Sn<sub>3</sub>SiGe<sub>4</sub> (space group Pm) was studied in DFT-HSE06, where its cell volume equals 214.0 Å³, its number of formula units Z equals 1 and its volume per atom equals 26.76 Å³. Ru<sub>3</sub>Ti (space group Pm-3m) was studied in DFT-r2SCAN, where its unit cell volume equals 55.96 Å³ and its number of formula units Z equals 1. Within r2SCAN+rVV10, Cu<sub>2</sub>KGeSe<sub>4</sub> (space group I-42m) is found to have a unit cell volume of 367.8 Å³, a number of formula units Z of 2 and a volume per atom of 22.99 Å³. Cd<sub>6</sub>S<sub>3</sub>Se<sub>2</sub>Te (space group P-4m2) was studied in Stillinger-Weber (force field), where its conventional cell volume (12 atoms) equals 325.9 Å³. Fe<sub>3</sub>LiK<sub>4</sub>Cl<sub>14</sub> (space group C2/m) was studied in r2SCAN+U+rVV10, where its unit-cell volume (44 atoms) equals 1121 Å³. Within MACE-MPA-0 (machine-learned potential), Cd2SSe (space group P3m1) is found to have a volume of the unit cell of 113.0 Å³ and a number of formula units Z of 1. CoTa<sub>2</sub> (space group I4/mcm) was studied in PET-OMat-S (machine-learned potential), where its volume of the conventional unit cell (12 atoms) equals 186.5 Å³. Within PET-OMat-S (machine-learned potential), Al<sub>2</sub>InZn<sub>2</sub> (space group I4/mmm) is found to have a unit-cell volume of 191.7 Å³, a number of formula units Z of 2 and a volume per atom of 19.17 Å³.